Simulation summary

1. CrRh₃Ga₂ (P-3m1): DFT (r2SCAN) highest spin moment in any atom-centred sphere 3.08 μ_B
2. Ba2YWO6 (R-3m): r2SCAN+U highest spin moment in any atom-centred sphere 0.44 μ_B
3. Zr3Co2Sn3 (Cmcm): DFT (r2SCAN) highest spin moment in any atom-centred sphere 1.26 μ_B, energy difference E_non-AM − E_AM between the most stable non-altermagnetic and altermagnetic orders -46 meV per magnetic atom
4. MnGaB (Cmmm): DFT (r2SCAN) highest spin moment in any atom-centred sphere 2.45 μ_B
5. Tl₂MnNp₂S₆ (C2/m): r2SCAN+rVV10 highest spin moment in any atom-centred sphere 4.35 μ_B
6. K₂Ag₂PuTe₄ (C2/m): r2SCAN+rVV10 highest spin moment in any atom-centred sphere 4.68 μ_B
7. Rb₃La₂PaS₆ (C2/m): r2SCAN+rVV10 highest spin moment in any atom-centred sphere 1.11 μ_B
8. RbGdHgSe₃ (Cmcm): r2SCAN+rVV10 highest spin moment in any atom-centred sphere 6.99 μ_B, energy difference E_non-AM − E_AM between the most stable non-altermagnetic and altermagnetic orders -1.0 meV per magnetic atom
9. CoP2O7 (P-1): r2SCAN+U highest spin moment in any atom-centred sphere 0.94 μ_B
10. Mg₁₄ZnVO₁₆ (Pmmm): r2SCAN+U highest spin moment in any atom-centred sphere 2.19 μ_B
11. CaMn₂O₄ (P2₁/m): r2SCAN+U highest spin moment in any atom-centred sphere 3.31 μ_B, energy difference E_non-AM − E_AM between the most stable non-altermagnetic and altermagnetic orders -1.4 meV per magnetic atom; vs experiment: CaMn2O4 (orthorhombic, Pbcm): ordered moment = 3.6 μB (for Mn, 4.2 K)
12. Cu₅AsBr₁₂ (C2/m): r2SCAN+U+rVV10 highest spin moment in any atom-centred sphere 0.47 μ_B